DFT results

Q: What does GGA-PBE give for CoDyRbTe3 (Cmcm, orthorhombic)?
A: The unit cell volume (Z = 4) is 830.4 Å³.

Task: estimate the HSE result for β-niobium subnitride.
Answer: unit cell volume 119.0 Å³ and number of formula units Z 3

Task: estimate the r²SCAN result for Pd2CaSrH4 (P4/mmm, tetragonal).
Answer: unit cell volume 102.5 Å³ and number of atoms in the cell 8

Q: What does BEEF-vdW give for Ga12Mo (Im-3, cubic)?
A: The unit cell volume is 461.5 Å³ and the number of atoms in the cell is 26.